First-principles data

orthorhombic Nb2HfZnN4 (space group Pnnm) by DFT (r2SCAN) → unit cell volume (Z = 2) 171.4 Å³
monoclinic AuCo3Hf4 (space group Pm) by HISS (remark: doubtful: it relaxed to a cell whose proportions differ from the given one's by over 8%) → unit cell volume 132.6 Å³, number of atoms in the cell 8
tetragonal Zn2HgMgSe4 (space group I-42m) by DFT (PBEsol) → unit cell volume 397.2 Å³, number of atoms in the cell 16, volume per atom 24.83 Å³
trigonal AlIn2As3 (space group P-3m1) by MS1 → unit cell volume (6 atoms) 127.9 Å³, volume per atom 21.32 Å³
tetragonal AuSrGe3 (space group I4mm) by HISS → unit cell volume 214.1 Å³, number of formula units Z 2, volume per atom 21.41 Å³
tetragonal Nb2TiCN2 (space group I4/mmm) by r2SCAN+D3(BJ)+SOC → unit cell volume (Z = 2) 126.0 Å³
cubic Cu3S2 (space group F-43m) by DFT (r2SCAN) → unit cell volume 1268 Å³, number of atoms in the cell 80, volume per atom 15.85 Å³
RbScCl3 (space group P63/mmc) by r2SCAN+D3 → unit cell volume (10 atoms) 263.7 Å³
monoclinic Li3Fr2I5 (space group C2/m) by DFT (PBEsol) → unit cell volume 766.9 Å³, number of atoms in the cell 20
orthorhombic Bi2SnMg4Ca (space group Amm2) by hybrid DFT (HSE06) → unit cell volume (16 atoms) 464.3 Å³
CdGa4As4Se (space group R3m) by DFT (r2SCAN) → unit cell volume (hexagonal axes) 714.2 Å³, number of formula units Z 3
cubic RbBH4 (space group F-43m) by PBE0 → unit cell volume 340.8 Å³, number of formula units Z 4, volume per atom 14.20 Å³